Li16Mn7VTe8O48 [R3] was studied in r2SCAN+U, where its unit-cell volume (hexagonal axes, 240 atoms) equals 2263 Å³.
TaNi5 [Cmmm, orthorhombic] was studied in MACE-MPA-0 (machine-learned potential), where its cell volume (Z = 2) equals 143.2 Å³.
TlIrO3 [P63/mmc] was studied in r2SCAN+rVV10, where its volume of the conventional unit cell equals 152.4 Å³, its number of formula units Z equals 2 and its volume per atom equals 15.24 Å³.
KClF [I4/mmm, tetragonal] was studied in DFT (PBEsol), where its unit cell volume (Z = 4) equals 257.2 Å³.
NiRhZnAl [F-43m] was studied in DFT (r2SCAN), where its conventional cell volume (16 atoms) equals 200.3 Å³ and its volume per atom equals 12.52 Å³.
Within hybrid DFT (HSE06), ZnAlON [P3m1, trigonal] is found to have a unit cell volume of 44.00 Å³, a number of atoms in the cell of 4 and a volume per atom of 11.00 Å³.
Ag2ScAlO4 [P-3m1, trigonal] was studied in SevenNet-0 (machine-learned potential), where its cell volume V (8 atoms) equals 102.4 Å³.
Within DFT (PBEsol), LaAg2Ga2 [I4/mmm, tetragonal] is found to have a volume of the unit cell (Z = 2) of 204.0 Å³.
Within MACE-MPA-0+D3(BJ) (machine-learned potential), M'-YTaO4 [P2/c] is found to have a unit cell volume (12 atoms) of 149.3 Å³.
TaBGe2 [P3m1, trigonal] was studied in DFT (r2SCAN), where its unit cell volume equals 68.49 Å³, its number of formula units Z equals 1 and its volume per atom equals 17.12 Å³.
Within DFT (r2SCAN), Cs34Sr7S24 [P1, triclinic] is found to have a unit cell volume (65 atoms) of 2722 Å³.
BiGaHf2O8 [P2, monoclinic] was studied in DFT (r2SCAN), where its volume of the conventional unit cell equals 143.2 Å³ and its number of formula units Z equals 1.
Within SCAN, Ba2SnTiO6 [Fm-3m, cubic] is found to have a volume of the conventional unit cell of 535.8 Å³ and a number of atoms in the cell of 40.
Within hybrid DFT (HSE06), ScRe5 [C2/m, monoclinic] is found to have a cell volume (12 atoms) of 181.9 Å³.
La2In3Sn3 [Pmmm, orthorhombic] was studied in DFT (r2SCAN), where its unit cell volume equals 219.0 Å³, its number of formula units Z equals 1 and its volume per atom equals 27.38 Å³.
Ta [Im-3m] was studied in PW91, where its cell volume V (2 atoms) equals 36.55 Å³.
ReIr3 [P6_3/mmc, hexagonal] was studied in SevenNet-0 (machine-learned potential), where its unit cell volume equals 116.9 Å³ and its number of formula units Z equals 2.
Within DFT (r2SCAN), BaMgGa3 [I-4m2, tetragonal] is found to have a cell volume (Z = 2) of 236.7 Å³.
RbH2SI [Pmma] was studied in rev-vdW-DF2, where its unit cell volume (10 atoms) equals 315.2 Å³ and its volume per atom equals 31.52 Å³.
Within DFT (r2SCAN), Sr3Al2SnGe [Imm2] is found to have a cell volume V (Z = 2) of 422.1 Å³.
In8Bi2AsP3 [Pm] was studied in hybrid DFT (HSE06), where its cell volume V (14 atoms) equals 352.2 Å³.
Within DFT (LDA), CdPbO2 [P4mm, tetragonal] is found to have a unit-cell volume (4 atoms) of 64.64 Å³.
Within DFT (r2SCAN), Y3Co [Pnma] is found to have a unit cell volume (16 atoms) of 422.6 Å³ and a volume per atom of 26.41 Å³.
Within DFT (PBEsol), alpha-zirconium [P6_3/mmc, hexagonal] is found to have a cell volume (2 atoms) of 44.97 Å³ and a volume per atom of 22.49 Å³.